First-principles data

Sn$_2$ZrSe$_4$ in Pbam
functional: r²SCAN+rVV10
44 component of the elastic stiffness tensor in Voigt notation: 17.8 GPa
55 component of the elastic stiffness tensor in Voigt notation: 6.9 GPa
66 component of the elastic stiffness tensor in Voigt notation: 19.9 GPa

Sb2(SO4)3 in P21/c
functional: DFT-r2SCAN
46 component of the elastic stiffness tensor in Voigt notation: 3.1 GPa